Calculations on Sc12Fe6Bi (Im-3) with r2SCAN meta-GGA yield a plasma frequency of 1.74 eV, a rms Fermi velocity of 1.54 ×10⁵ m/s, a resistivity times mean free path of 28.8 ×10⁻¹⁶ Ω m² and a spin polarisation of current of 29 %.
With r2SCAN meta-GGA, we obtain for ScMgNiRu (F-43m) a wavelength (dip in reflectance) of 430 nm and a reflectance (dip in reflectance) of 41 %.
With r2SCAN+rVV10 with HSE06 band edges, we obtain for P63mc BeO(10-10) on P42/mbc PdSe(100) a valence offset (film less substrate) of -3.13 eV and a conduction offset (film less substrate) of 5.56 eV.
With r2SCAN meta-GGA, we obtain for Hf4AuGa3 (Pmm2) a unscreened plasma energy of free electrons of 3.61 eV, a least unscreened plasma energy over polarisations of 2.04 eV, a lowest plasmon of 15.27 eV, a plasmonic quality −ε1/ε2 at 633 nm of 0.17, a sunlight absorbed by an opaque piece of 46 % and a daylight through a 10 nm film of 36 %.
Calculations on SrYAlTiO6 (R3) with r2SCAN meta-GGA yield a calculated least direct gap of 3.72 eV.
With r2SCAN meta-GGA, we obtain for ordered Sr0.5Ca1.5NBr (Pm) a mean Bader basin volume (Sr) of 18.2 Å³, a mean Bader basin volume (Ca) of 13.7 Å³, a mean Bader basin volume (N) of 22.2 Å³ and a mean Bader basin volume (Br) of 34.0 Å³.
Calculations on ordered Na1.5Li0.5BF5 (C2/m) with evGW0@r2SCAN yield a calculated band gap of 12.27 eV.
With r2SCAN meta-GGA, we obtain for Li7P3S11 (P-1) an elastic constant (C44) of 13.7 GPa, an elastic constant (C55) of 14.8 GPa, an elastic constant (C66) of 10.5 GPa, an elastic constant (C14) of 1.2 GPa, an elastic constant (C15) of -2.5 GPa and an elastic constant (C16) of -0.6 GPa.
With HSE06 + SOC, we obtain for electrons in the conduction band of KCuZrS3 (Cmcm) a Seebeck coefficient at 300 K (doping 1e+18 per cm³) of -611 μV/K, a Seebeck coefficient at 300 K (doping 1e+19 per cm³) of -414 μV/K, a Seebeck coefficient at 300 K (doping 1e+20 per cm³) of -224 μV/K and a Seebeck coefficient at 300 K (doping 1e+21 per cm³) of -66 μV/K.
Calculations on La2InTe(10-11) surface (R-3m) with r2SCAN meta-GGA yield a work function of 2.64 eV.
With SOGGA, we obtain for a neutral Fe vacancy (site 2 of 2) in YFe6Ga6 (Immm) (26-atom cell) a density of states within about 0.4 eV of the Fermi level of 0.651 states/eV per atom, a spin polarisation near the Fermi level of -21.33 %, a net spin moment of the cell of 18.85 μB and a largest spin moment on one atom of 1.907 μB.
With r2SCAN meta-GGA, we obtain for Rh3Pt3Sn2 (Pmmm) a mean Bader basin volume (Rh) of 15.2 Å³, a mean Bader basin volume (Pt) of 17.5 Å³ and a mean Bader basin volume (Sn) of 13.7 Å³.
Calculations on cubic GaP(110) on cubic La2Hf2O7(110) with r2SCAN+rVV10 with HSE06 band edges yield a valence offset (film less substrate) of 2.62 eV and a conduction offset (film less substrate) of -1.07 eV.
Calculations on SrMn6O12 (C2/m) with HSE06 hybrid DFT yield a calculated band gap of 1.54 eV.
Calculations on HfRuPdGa (I-4m2) with r2SCAN meta-GGA yield an electrons per atom (filled shells, Ga 4s) of 1.1, a band centre from the Fermi level (filled shells, Ga 4s) of -7.30 eV, an electrons per atom (filled shells, Ga 4p) of 2.3 and a band centre from the Fermi level (filled shells, Ga 4p) of -3.64 eV.
With r2SCAN with HSE06 band edges, we obtain for MoSi2 on a ZnS(110) substrate (remark: this method failed a lab check: a barrier's change between two contacts on one III–V crystal; this method failed a lab check: a barrier's change between two nitrides or other such compounds on Si or Ge) an electron barrier of 1.53 eV and a hole barrier of 1.83 eV.
Calculations on K3I2Br (Immm) with r2SCAN+rVV10 yield an energy above hull of 8 meV/atom, a cohesive energy of 2.97 eV/atom, a density of 3.10 g/cm³ and a formation energy with spin-orbit coupling of -1.770 eV/atom.
With DD-RSH-CAM with spin-orbit coupling, we obtain for Sn3O4F4 (P2_1/c) a calculated band gap of 5.88 eV.
Calculations on ordered Mg0.2Hg0.8Se (I-4m2) with HSE06 hybrid DFT yield a calculated least direct gap of 0.41 eV.
With r2SCAN+rVV10, for the best-conducting or the mean polarisation, we obtain for Ga7Hf8N8S2Cl4 (P-3) (wavelength: 633, thickness: 10) an energy of the lowest plasmon for the best-conducting or the mean polarisation of 3.08 eV.
Calculations on Sr2Zr2Sb2OF2(100) surface (I4/mmm) (8.6 Å thick layer) with r2SCAN meta-GGA yield a surface energy of 1.02 J/m².
With r2SCAN meta-GGA, we obtain for Sc2NbN3 (Pnma) a states at the Fermi level of 0.28 per eV per atom.
With r2SCAN meta-GGA, we obtain for La6PaO12 (R-3) an electrons per atom (filled shells, La 5d) of 1.1, a band centre from the Fermi level (filled shells, La 5d) of -1.84 eV, an electrons per atom (filled shells, La 4f) of 0.2, a band centre from the Fermi level (filled shells, La 4f) of -0.93 eV, an electrons per atom (filled shells, Pa 6d) of 1.6 and a band centre from the Fermi level (filled shells, Pa 6d) of -2.55 eV.
Calculations on Tl2Cu3(SeO3)4 (P-1) with r2SCAN+U yield a volume of 15.5 Å³ per atom.